Computed values

- TiWB₄ (space group P6/mmm): r2SCAN density 8.88 g/cm³, energy above the lowest-energy combination of other phases 122 meV/atom, energy of cohesion 6.86 eV atom⁻¹, Fermi-level density of states 0.33 per eV per atom